Simulation summary

According to PBE+D3(BJ), MgHgBr₄ [P4̄m2, tetragonal] has a volume of the unit cell of 193.3 Å³, a number of formula units Z of 1 and a volume per atom of 32.22 Å³.
According to r²SCAN+rVV10, Ta₂TeSe₈ [I422, tetragonal] has a volume of the conventional unit cell (Z = 4) of 1151 Å³.
According to GGA-PBE, ScCu₂GaO₄ [P3̄m1, trigonal] has a cell volume V (Z = 1) of 98.56 Å³ and a volume per atom of 12.32 Å³.
According to HSE06, Nb4Mo [R-3m] has a volume of the conventional unit cell (hexagonal axes, 15 atoms) of 258.9 Å³.